First-principles data

Formula & Symmetry & System & Method & Seebeck coefficient at 300 K (doping 1e+18 per cm³) [μV/K] & Seebeck coefficient at 300 K (doping 1e+19 per cm³) [μV/K] & Seebeck coefficient at 300 K (doping 1e+20 per cm³) [μV/K] & Seebeck coefficient at 300 K (doping 1e+21 per cm³) [μV/K] \\
\hline
Ag1 Au1 F6 & #148 & holes in the valence band & HSE06 + spin-orbit coupling & 712 & 514 & 317 & 135 \\